When triclinic Ag₄MnO₃S (P1) is calculated with r2SCAN+rVV10, the cell volume V is 934.9 Å³ and the number of formula units Z is 7. We ran rigid-ion Morse (force field) on akimotoite (MgO₃Si) and found that its conventional cell volume (hexagonal axes) is 277.7 Å³ and its number of formula units Z is 6. When NbW3S5Te3 (P3m1) is calculated with rev-vdW-DF2, the unit cell volume (Z = 1) is 249.1 Å³ and the volume per atom is 20.76 Å³. We ran PBE on B3 CTi and found that its volume of the conventional unit cell is 105.7 Å³ and its number of atoms in the cell is 8. We ran r2SCAN on hexagonal CaO₁₁Ta₄ (P6₃22) and found that its volume of the unit cell (Z = 2) is 411.8 Å³. We ran r2SCAN on orthorhombic O₄Tl₂U (Cmce) and found that its cell volume (28 atoms) is 546.6 Å³. We ran r2SCAN+SOC on orthorhombic AgGe₃Sr (Fmm2) and found that its volume of the unit cell (20 atoms) is 438.5 Å³. We ran OFR2 on rhombohedral CMo₃P₂ (R32) and found that its unit cell volume (hexagonal axes, Z = 3) is 234.3 Å³. When orthorhombic AsB (Fmm2) is calculated with LDA, the unit-cell volume (8 atoms) is 144.4 Å³. When tetragonal STa₄Zr₂ (P4/nmm) is calculated with r2SCAN, the conventional cell volume is 265.6 Å³ and the number of formula units Z is 2. We ran PBE0 on Be3Sc2F12 (R-3c) and found that its unit cell volume (hexagonal axes) is 1550 Å³ and its number of formula units Z is 6. When monoclinic Cd₂CuGaS₄ (Cm) is calculated with r2SCAN, the conventional cell volume (16 atoms) is 349.9 Å³. We ran PET-MAD-S 1.6 (machine-learned potential) on trigonal Hg₃SeTe₅Zn₃ (P31m) and found that its unit cell volume is 370.4 Å³, its number of formula units Z is 1 and its volume per atom is 30.86 Å³. When FeCoSn3Si (C2) is calculated with PBEsol, the unit cell volume (12 atoms) is 196.7 Å³. When monoclinic Co₂PdS₁₂Ta₄ (C2/m) is calculated with r2SCAN+rVV10, the cell volume V (Z = 2) is 718.6 Å³. When chalcopyrite LiInS2 (I-42d) is calculated with PBE, the volume of the unit cell (16 atoms) is 373.2 Å³. When tetragonal In₃PdSc₄ (P4/mmm) is calculated with PBEsol, the unit-cell volume (Z = 1) is 165.0 Å³ and the volume per atom is 20.63 Å³. When trigonal ordered Zn₀.₁₂₅Cd₀.₈₇₅Te (P3m1) is calculated with bond-order (force field), the unit cell volume is 530.7 Å³ and the number of atoms in the cell is 16. When Sn2SSe (P4/mmm) is calculated with SevenNet-0 (machine-learned potential), the unit-cell volume is 105.7 Å³ and the number of formula units Z is 1. When tetragonal Ti₃Zn (I4/mmm) is calculated with BEEF-vdW, the cell volume V is 130.6 Å³ and the number of formula units Z is 2. We ran GFN1-xTB (tight binding) on trigonal AlGa₂P₃ (P3m1) and found that its cell volume V (Z = 1) is 132.7 Å³ and its volume per atom is 22.11 Å³. We ran r2SCAN on trigonal Cu₂P₂Zr (P3̄m1) and found that its conventional cell volume is 77.02 Å³, its number of atoms in the cell is 5 and its volume per atom is 15.40 Å³. When tetragonal GaNi₂Zn (P4/mmm) is calculated with r2SCAN, the volume of the unit cell is 46.96 Å³ and the number of formula units Z is 1. When rhombohedral LuNaS₂ (R3̄m) is calculated with rev-vdW-DF2, the conventional cell volume (hexagonal axes, Z = 3) is 257.4 Å³ and the volume per atom is 21.45 Å³. When monoclinic S₂SeTeZn₄ (C2) is calculated with r2SCAN, the unit-cell volume is 357.8 Å³ and the number of formula units Z is 2. When tetragonal Li₂Se₄SnZn (I4̄) is calculated with optB88-vdW, the unit cell volume (Z = 2) is 405.6 Å³ and the volume per atom is 25.35 Å³. We ran r2SCAN on IrCu3 (Pm-3m) and found that its conventional cell volume (Z = 1) is 48.90 Å³. We ran SevenNet-l3i5 (machine-learned potential) on tetragonal Co₄PtSi₅ (P4/m) and found that its unit-cell volume is 114.2 Å³ and its number of atoms in the cell is 10. When orthorhombic AuIrMnV (Pmmm) is calculated with r2SCAN+rVV10 (remark: doubtful), the cell volume V (Z = 1) is 58.07 Å³. When monoclinic ordered Ga₀.₇₅Al₀.₂₅N (Pm) is calculated with GFN1-xTB (tight binding), the unit cell volume (8 atoms) is 102.4 Å³ and the volume per atom is 12.80 Å³. We ran optB88-vdW on CdMgS2 (Pmn21) and found that its unit cell volume is 193.6 Å³ and its number of formula units Z is 2. When tetragonal MgMnTe₂ (P4̄m2) is calculated with PBEsol (remark: not the ground state), the unit cell volume (Z = 1) is 127.3 Å³ and the volume per atom is 31.83 Å³.